{"formula": "ZrTi₂Se₆", "sg": "#148", "xc": "r2SCAN+D3(BJ)-ATM", "unit cell volume (hexagonal axes, Z = 3) [Å³]": 629.5}
{"formula": "Zn4SSeTe2", "sg": "I-42m", "xc": "PBEsol", "volume of the conventional unit cell [Å³]": 387.5, "number of formula units Z": 2}
{"formula": "La2WTe6O18", "sg": "P3c1", "xc": "r2SCAN+rVV10", "volume of the conventional unit cell (Z = 2) [Å³]": 805.1, "volume per atom [Å³]": 14.91}
{"formula": "In₂AlSb₃", "sg": "#119", "xc": "r2SCAN", "cell volume V (12 atoms) [Å³]": 398.4}